We ran r²SCAN on TaMgLaBaO6 (No. 216) and found that its electron effective mass for density of states calculations is 14 m_0, its effective density of states in the conduction band at 300 K is 1.3e+21 cm⁻³, its energy separation to the next conduction band is 0.02 eV, its effective mass of holes is 2.1 m_0, its valence-band density-of-states effective mass is 7.4 m_0 and its effective DOS Nv (T = 300 K) is 5e+20 cm⁻³. When LiInSe2O8 (No. 12) is calculated with r²SCAN, the electron effective mass for density of states calculations is 0.52 m_0, the effective density of states in the conduction band at 300 K is 9.5e+18 cm⁻³, the energy separation to the next conduction band is 1.80 eV, the effective mass of holes is 3.0 m_0, the valence-band density-of-states effective mass is 4.3 m_0 and the effective DOS Nv (T = 300 K) is 2.3e+20 cm⁻³.